DFT results

HBO2 (space group Cc) / r2SCAN / unit cell volume (16 atoms) 109.9 Å³
Rb3SrNp2O9 (space group P-3m1, #164) / r2SCAN / unit cell volume 252.9 Å³ / number of atoms in the cell 15